First-principles data

Cs10MoAs14O3SI2 (#1) by r²SCAN+rVV10 => volume of the conventional unit cell 1128 Å³, number of atoms in the cell 31
UPd2Ge2 (I4/mmm) by r²SCAN+rVV10 => volume of the conventional unit cell (10 atoms) 182.4 Å³, volume per atom 18.24 Å³